Calculations on Zn₃Ga₂ in #166 with GGA-PBEsol yield a minimum optical phonon frequency ω_min at the Γ point (imaginary modes negative) of 55.36 cm-1. Calculations on Li₃LaO₃ in #194 with HSE yield a mean atomic volume of 13.5 Å³/atom. Calculations on TaNb2CN2 in P-6m2 with GGA-PBEsol yield a Hill-averaged Poisson ratio of 0.238, a longitudinal acoustic velocity (polycrystalline average) of 7.605 km s⁻¹, a transverse sound velocity vt of the polycrystalline aggregate of 4.457 km s⁻¹ and a Debye temperature from elastic constants of 664.9 K. Calculations on Ta₄N₅ in #87 with r²SCAN yield a formation enthalpy of -1.27 eV per atom.